{"compound": "HfZnF6", "space_group": "No. 163", "method": "SevenNet-0 (machine-learned potential)", "conventional cell volume (16 atoms) [Å³]": 236.3, "volume per atom [Å³]": 14.77}